Computed values

Formula; Space group; Case; Method; Remark; Result
tetragonal Cu1 O1 Se1 Y1; P4/nmm; Se vacancy; r2SCAN with HSE06 band edges; -; "ZPL position for hole capture by a center of charge -1 2.00 eV; relaxation energy for hole capture in charge state -1 0.49 eV; average phonon energy ⟨ħω⟩ for hole trapping at a defect of charge -1 17 meV; lower bound on the Huang–Rhys factor S for hole capture in charge state -1 27.9; emission peak energy for radiative hole capture in charge state -1 1.52 eV"
monoclinic Ba2 O6 Sr1 W1; C2/m; N-on-O substitution, 8j, frac. coords. 0.04 0.27 0.32; r2SCAN with HSE06 band edges; -; "zero-phonon line for electron capture in charge state 0 2.51 eV; Franck–Condon shift for electron capture at charge 0 1.65 eV; ⟨ħω⟩ (e⁻ capture, initial q = 0) 45 meV; HR factor S, lower limit (e⁻ capture, charge state 0) 36.3; classical barrier height Eb for radiationless electron capture at defect charge 0 0.11 eV; photoluminescence peak energy for radiative recombination of a conduction-band electron with the defect in charge state 0 0.86 eV"
monoclinic O20 Sn9 Ti1; C2/m; Al-on-Sn substitution, Wyckoff site 2c, atomic coordinates 0, 0, 0.5; r2SCAN with HSE06 band edges; further charges may be stable; "zero-phonon line for electron capture in charge state 0 2.37 eV; Franck–Condon shift for electron capture at charge 0 1.30 eV; ⟨ħω⟩ (e⁻ capture, initial q = 0) 55 meV; HR factor S, lower limit (e⁻ capture, charge state 0) 23.7; classical barrier height Eb for radiationless electron capture at defect charge 0 0.22 eV; photoluminescence peak energy for radiative recombination of a conduction-band electron with the defect in charge state 0 1.06 eV"
cubic F3 Sc1; Pm3̄m; Sc interstitial; r2SCAN with HSE06 band edges; -; "ZPL position for hole capture by a center of charge +2 6.10 eV; relaxation energy for hole capture in charge state +2 2.02 eV; average phonon energy ⟨ħω⟩ for hole trapping at a defect of charge +2 42 meV; classical nonradiative hole-trapping barrier (defect charge +2 before capture) 2.07 eV; emission peak energy for radiative hole capture in charge state +2 4.08 eV; PL FWHM (300 K, hole capture, initial charge +2) 0.84 eV"
Ca2Zr3O8; C2/m; Cl on O's site, site 4i at 0.4 0 0.57; r2SCAN with HSE06 band edges; further charges may be stable; "ZPL position for hole capture by a center of charge 0 4.65 eV; relaxation energy for hole capture in charge state 0 1.12 eV; average phonon energy ⟨ħω⟩ for hole trapping at a defect of charge 0 62 meV; lower bound on the Huang–Rhys factor S for hole capture in charge state 0 18.2; classical nonradiative hole-trapping barrier (defect charge 0 before capture) 2.76 eV; emission peak energy for radiative hole capture in charge state 0 3.53 eV"
ZrMo2O8; C2/m; Co on Zr's site; r2SCAN+rVV10 with HSE06 band edges; further charges may be stable; "ZPL position for hole capture by a center of charge -2 2.53 eV; relaxation energy for hole capture in charge state -2 0.61 eV; average phonon energy ⟨ħω⟩ for hole trapping at a defect of charge -2 83 meV; lower bound on the Huang–Rhys factor S for hole capture in charge state -2 7.4; classical nonradiative hole-trapping barrier (defect charge -2 before capture) 1.52 eV; emission peak energy for radiative hole capture in charge state -2 1.92 eV"
forsterite (Mg2SiO4); Pnma; N on O's site, site 4c at 0.41 0.25 0.27; r2SCAN with HSE06 band edges; -; "zero-phonon line for electron capture in charge state 0 3.83 eV; Franck–Condon shift for electron capture at charge 0 1.26 eV; ⟨ħω⟩ (e⁻ capture, initial q = 0) 81 meV; HR factor S, lower limit (e⁻ capture, charge state 0) 15.6; photoluminescence peak energy for radiative recombination of a conduction-band electron with the defect in charge state 0 2.57 eV"
triclinic WO₃; P1̄; Sb-on-W substitution, Wyckoff 2i, at 0.25 0.53 0.72 in direct coordinates; r2SCAN with HSE06 band edges; -; "zero-phonon line for electron capture in charge state 0 2.08 eV; Franck–Condon shift for electron capture at charge 0 1.11 eV; ⟨ħω⟩ (e⁻ capture, initial q = 0) 53 meV; HR factor S, lower limit (e⁻ capture, charge state 0) 21.2; classical barrier height Eb for radiationless electron capture at defect charge 0 0.21 eV; photoluminescence peak energy for radiative recombination of a conduction-band electron with the defect in charge state 0 0.96 eV"
monoclinic Lu2 O11 Ti4; C2/c; H interstitial; r2SCAN with HSE06 band edges; further charges may be stable; "ZPL position for hole capture by a center of charge 0 3.93 eV; relaxation energy for hole capture in charge state 0 0.89 eV; average phonon energy ⟨ħω⟩ for hole trapping at a defect of charge 0 76 meV; lower bound on the Huang–Rhys factor S for hole capture in charge state 0 11.7; classical nonradiative hole-trapping barrier (defect charge 0 before capture) 2.62 eV; emission peak energy for radiative hole capture in charge state 0 3.05 eV"
orthorhombic Hf1 O2; Pca2₁; N-on-O substitution, Wyckoff site 4a, x = 0.13, y = 0.43, z = 0.36; DFT-HSE06; further charges may be stable; "zero-phonon line for electron capture in charge state 0 3.79 eV; Franck–Condon shift for electron capture at charge 0 1.27 eV; ⟨ħω⟩ (e⁻ capture, initial q = 0) 51 meV; HR factor S, lower limit (e⁻ capture, charge state 0) 24.6; classical barrier height Eb for radiationless electron capture at defect charge 0 1.26 eV; photoluminescence peak energy for radiative recombination of a conduction-band electron with the defect in charge state 0 2.53 eV"
orthorhombic O16 Sn7 Ti1; Immm; Nd-on-Sn substitution, Wyckoff 4i, at 0 0 0.25 in direct coordinates; r2SCAN with HSE06 band edges; further charges may be stable; "zero-phonon line for electron capture in charge state 0 2.62 eV; Franck–Condon shift for electron capture at charge 0 0.99 eV; ⟨ħω⟩ (e⁻ capture, initial q = 0) 52 meV; HR factor S, lower limit (e⁻ capture, charge state 0) 19.2; classical barrier height Eb for radiationless electron capture at defect charge 0 0.67 eV; photoluminescence peak energy for radiative recombination of a conduction-band electron with the defect in charge state 0 1.63 eV"
monoclinic Ba3 I2 S4; C2/c; H interstitial; r2SCAN+rVV10 with HSE06 band edges; -; "zero-phonon line for electron capture in charge state +1 1.91 eV; Franck–Condon shift for electron capture at charge +1 1.44 eV; ⟨ħω⟩ (e⁻ capture, initial q = +1) 45 meV; HR factor S, lower limit (e⁻ capture, charge state +1) 32.0; classical barrier height Eb for radiationless electron capture at defect charge +1 0.04 eV"
monoclinic Ca1 Ge4 O9; C2; Li-on-Ca substitution; r2SCAN with HSE06 band edges; -; "zero-phonon line for electron capture in charge state 0 3.57 eV; Franck–Condon shift for electron capture at charge 0 1.31 eV; ⟨ħω⟩ (e⁻ capture, initial q = 0) 61 meV; HR factor S, lower limit (e⁻ capture, charge state 0) 21.5; classical barrier height Eb for radiationless electron capture at defect charge 0 0.97 eV; photoluminescence peak energy for radiative recombination of a conduction-band electron with the defect in charge state 0 2.25 eV"
tetragonal ZrO₂; -; Cu-on-Zr substitution; DFT-HSE06; further charges may be stable; "ZPL position for hole capture by a center of charge -3 3.83 eV; relaxation energy for hole capture in charge state -3 1.21 eV; average phonon energy ⟨ħω⟩ for hole trapping at a defect of charge -3 56 meV; lower bound on the Huang–Rhys factor S for hole capture in charge state -3 21.5; classical nonradiative hole-trapping barrier (defect charge -3 before capture) 1.41 eV; emission peak energy for radiative hole capture in charge state -3 2.62 eV"
tetragonal O4 V1 Y1; I4₁/amd; vanadium-on-Y antisite; DFT-HSE06; -; "zero-phonon line for electron capture in charge state +1 2.86 eV; Franck–Condon shift for electron capture at charge +1 0.93 eV; ⟨ħω⟩ (e⁻ capture, initial q = +1) 86 meV; HR factor S, lower limit (e⁻ capture, charge state +1) 10.8; photoluminescence peak energy for radiative recombination of a conduction-band electron with the defect in charge state +1 1.93 eV"
defect chalcopyrite ZnGa₂S₄; -; Ga vacancy, Wyck. 2b, frac. coords. 0 0 0.5; r2SCAN with HSE06 band edges; further charges may be stable; "ZPL position for hole capture by a center of charge 0 1.85 eV; relaxation energy for hole capture in charge state 0 1.60 eV"
rhombohedral Cd1 N8 Na4 U3; R3̄m; H interstitial; r2SCAN with HSE06 band edges; -; "ZPL position for hole capture by a center of charge 0 1.78 eV; relaxation energy for hole capture in charge state 0 0.40 eV; average phonon energy ⟨ħω⟩ for hole trapping at a defect of charge 0 80 meV; classical nonradiative hole-trapping barrier (defect charge 0 before capture) 1.20 eV; emission peak energy for radiative hole capture in charge state 0 1.38 eV; PL FWHM (300 K, hole capture, initial charge 0) 0.44 eV"
Sr2ZnO3; Pnma; O vacancy, site 4c at 0.17 0.25 0.77; r2SCAN with HSE06 band edges; further charges may be stable; "ZPL position for hole capture by a center of charge +1 2.56 eV; relaxation energy for hole capture in charge state +1 1.17 eV; average phonon energy ⟨ħω⟩ for hole trapping at a defect of charge +1 37 meV; lower bound on the Huang–Rhys factor S for hole capture in charge state +1 31.3; classical nonradiative hole-trapping barrier (defect charge +1 before capture) 0.41 eV; emission peak energy for radiative hole capture in charge state +1 1.39 eV"
α-CaF₂; -; F vacancy; DD-RSH-CAM; -; "ZPL position for hole capture by a center of charge 0 10.43 eV; relaxation energy for hole capture in charge state 0 1.99 eV; average phonon energy ⟨ħω⟩ for hole trapping at a defect of charge 0 40 meV; lower bound on the Huang–Rhys factor S for hole capture in charge state 0 49.8; classical nonradiative hole-trapping barrier (defect charge 0 before capture) 8.94 eV; emission peak energy for radiative hole capture in charge state 0 8.44 eV"
rhombohedral B1 Cl2 K1 O3 Zn2; R32; K vacancy; r2SCAN with HSE06 band edges; -; "zero-phonon line for electron capture in charge state 0 4.39 eV; Franck–Condon shift for electron capture at charge 0 1.59 eV; ⟨ħω⟩ (e⁻ capture, initial q = 0) 53 meV; classical barrier height Eb for radiationless electron capture at defect charge 0 1.24 eV; photoluminescence peak energy for radiative recombination of a conduction-band electron with the defect in charge state 0 2.80 eV; full width at half maximum of the emission band at room temperature for electron capture at charge 0 0.78 eV"
rhombohedral Bi2 Mg1 Se4; R3̄m; Sn-on-Bi substitution; r2SCAN+rVV10 with HSE06 band edges; further charges may be stable; "zero-phonon line for electron capture in charge state 0 0.81 eV; Franck–Condon shift for electron capture at charge 0 0.33 eV; ⟨ħω⟩ (e⁻ capture, initial q = 0) 19 meV; HR factor S, lower limit (e⁻ capture, charge state 0) 17.2; classical barrier height Eb for radiationless electron capture at defect charge 0 0.17 eV; photoluminescence peak energy for radiative recombination of a conduction-band electron with the defect in charge state 0 0.48 eV"
orthorhombic Al1 K2 Li1 P2; Ibam; Ba-on-K substitution; r2SCAN with HSE06 band edges; further charges may be stable; "ZPL position for hole capture by a center of charge 0 2.32 eV; relaxation energy for hole capture in charge state 0 0.31 eV; average phonon energy ⟨ħω⟩ for hole trapping at a defect of charge 0 29 meV; lower bound on the Huang–Rhys factor S for hole capture in charge state 0 10.7; classical nonradiative hole-trapping barrier (defect charge 0 before capture) 3.29 eV; emission peak energy for radiative hole capture in charge state 0 2.01 eV"
weberite-type Ca₂Sb₂O₇; -; O vacancy, 8h site at (0, 0.09, 0.27); r2SCAN with HSE06 band edges; further charges may be stable; "ZPL position for hole capture by a center of charge 0 2.35 eV; average phonon energy ⟨ħω⟩ for hole trapping at a defect of charge 0 52 meV; classical nonradiative hole-trapping barrier (defect charge 0 before capture) 0.22 eV"
monoclinic Al3 N4 Y1; Cm; N-on-Al antisite, Wyckoff site 2a, x = 0.75, y = 0, z = 0.41; r2SCAN with HSE06 band edges; further charges may be stable; "ZPL position for hole capture by a center of charge -1 2.45 eV; relaxation energy for hole capture in charge state -1 0.71 eV; average phonon energy ⟨ħω⟩ for hole trapping at a defect of charge -1 99 meV; lower bound on the Huang–Rhys factor S for hole capture in charge state -1 7.2; classical nonradiative hole-trapping barrier (defect charge -1 before capture) 1.07 eV; emission peak energy for radiative hole capture in charge state -1 1.74 eV"